crystal	symmetry	method	mean distance from the Se site to its first shell of neighbours [Å]
Nb₂Se₆Sr	C2/m, #12	DFT (r2SCAN)	2.546